Simulation summary

Q: What does revTPSS give for B2 ScRu (space group Pm-3m)?
A: The conventional cell volume (Z = 1) is 32.10 Å³ and the volume per atom is 16.05 Å³.

Q: What does EAM (force field) give for Co4Pt2Ni (space group C2/m)?
A: The conventional cell volume (14 atoms) is 169.1 Å³.

Q: What does r2SCAN meta-GGA give for ZnIn$_{2}$SnN$_{4}$ (space group Pmm2)?
A: The conventional cell volume is 117.1 Å³, the number of formula units Z is 1 and the volume per atom is 14.64 Å³.

Q: What does SevenNet-0 (machine-learned potential) give for SiO$_{2}$ (space group C2/m)?
A: The conventional cell volume is 153.4 Å³, the number of atoms in the cell is 18 and the volume per atom is 8.525 Å³.

Task: estimate the HSE06 hybrid DFT result for La$_{2}$NiZnC (space group P4/mmm).
Answer: conventional cell volume (5 atoms) 105.9 Å³ and volume per atom 21.17 Å³

Task: estimate the rVV10 result for SnAs$_{2}$Te$_{4}$ (space group R-3m).
Answer: conventional cell volume (hexagonal axes) 643.3 Å³ and number of formula units Z 3

Q: What does GGA-PBE give for YScB$_{2}$N$_{4}$ (space group P2/m)?
A: The unit-cell volume (8 atoms) is 81.27 Å³.

Q: What does r2SCAN meta-GGA give for W$_{2}$CuSn (space group P4/nmm)?
A: The cell volume is 132.9 Å³ and the number of formula units Z is 2.

Q: What does DFT-LDA give for WRu2Ni (space group P4/mmm)?
A: The unit cell volume (4 atoms) is 51.67 Å³.

Q: What does r2SCAN meta-GGA give for NaPt$_{7}$Zn$_{4}$ (space group I4/mmm)?
A: The cell volume V (24 atoms) is 351.1 Å³.

Task: estimate the PET-MAD-S 1.6 (machine-learned potential) result for Mg3Sc6HfTi2 (space group Cmmm).
Answer: unit cell volume 545.7 Å³, number of formula units Z 2 and volume per atom 22.74 Å³

Q: What does SevenNet-0+D3(BJ) (machine-learned potential) give for cassiterite (SnO$_{2}$)?
A: The unit-cell volume is 74.33 Å³ and the number of atoms in the cell is 6.